Computed values

Compound & Space group & Functional & Result \\
\hline
C$_{6}$H$_{5}$O$_{3}$N & P2$_{1}$ & r2SCAN+rVV10 & CBM effective mass 3.40 mₑ \\
K$_{2}$Se$_{2}$O$_{7}$ & P1 & DFT (r2SCAN) & net spin moment 0.00 Bohr magnetons per atom \\
MgVPd$_{4}$ & P4/mmm & DFT (r2SCAN) & maximum ρλ over the transport axes 28.1 ×10⁻¹⁶ Ω m² \\
Ti$_{2}$TaMo & F-43m & DFT (r2SCAN) & density of states at the Fermi level with spin-orbit coupling 1.00 per eV per atom \\